Computed values

| formula | space group | case | theory | remark | result |
|---|---|---|---|---|---|
| Ba3HfSn2O9 (barium hafnium tin oxide) | P-3m1 | Bi_Sn defect, 16.7% Bi | r²SCAN+D3(BJ)-ATM | - | total spin moment per cell 0.926 Bohr magnetons; largest local magnetic moment (spin contribution) 0.160 Bohr magnetons |
| Rb2MoCl2F4 | C2/m | - | r²SCAN+U | - | Néel temperature 1.5 K; magnetic transition temperature from mean-field theory (MFT) 2.1 K; Curie–Weiss temperature -0.90 K; spin-wave bandwidth 0.76 meV; largest spin-wave velocity 0.36 km s⁻¹; slowest spin-wave velocity v_sw 0.15 km s⁻¹ |
| Y2RuPt3Ga4 | P-4m2 | - | r2SCAN | - | imaginary dielectric function ε_2 (interband only) at 0.5 eV 75; imaginary dielectric function ε_2 (interband only) at 0.75 eV 33; imaginary dielectric function ε_2 (interband only) at 1 eV 34; imaginary dielectric function ε_2 (interband only) at 1.25 eV 24; imaginary dielectric function ε_2 (interband only) at 1.5 eV 22; imaginary dielectric function ε_2 (interband only) at 2 eV 18 |
| RuC3O3Br2 | C2/m | - | r²SCAN+rVV10 | - | ratio of bulk modulus to shear modulus 2.22; longitudinal elastic wave velocity (v_l) 2.49 km s⁻¹; shear sound velocity 1.32 km s⁻¹; Debye-averaged speed of sound 1.47 km s⁻¹; Debye temperature T_D 165 K; κ_min 0.40 W m-1 K-1 |
| Sr3Rh2Cu | R-3c | - | r2SCAN | - | unscreened intraband plasma energy 3.50 eV; minimum unscreened ħω_p over polarizations 1.71 eV; energy of the lowest plasmon mode 7.76 eV; solar absorptance of an opaque sample 51 %; visible light transmittance of a 10 nm film 41 %; hyperbolic window width 0.00 eV |
| Ti10Sn3Bi3 intermetallic | P-62m | - | r2SCAN | - | EFG tensor eigenvalue V_zz for Sn 15.1 ×10²¹ V/m²; η_Q(Sn) 0.71; EFG tensor eigenvalue V_zz for Bi -30.2 ×10²¹ V/m²; η_Q(Bi) 0.46; size of the Bi NMR quadrupolar coupling C_Q 308 MHz; highest nuclear quadrupole resonance frequency of bismuth 50.4 MHz |
| Zr4SbAsP2 | P-6m2 | - | r2SCAN | metallic, and in good metals electrons carry most of the heat | ratio of bulk modulus to shear modulus 1.65; longitudinal elastic wave velocity (v_l) 6.02 km s⁻¹; shear sound velocity 3.49 km s⁻¹; Debye-averaged speed of sound 3.87 km s⁻¹; Debye temperature T_D 422 K; κ_min 0.97 W m-1 K-1 |
| AuRhS2 (gold rhodium sulfide) | P2/c | on the lattice of AuCoS2 | r2SCAN | - | modulus of rigidity (Hill average) 36.43 GPa; modulus of elasticity (Hill average) 102.4 GPa; Poisson's ratio (Voigt–Reuss–Hill average) 0.405; longitudinal sound velocity v_l (polycrystalline) 5.004 km s⁻¹; transverse wave speed c_T in a polycrystalline solid 2.001 km s⁻¹; θ_D from elastic constants 264.5 K |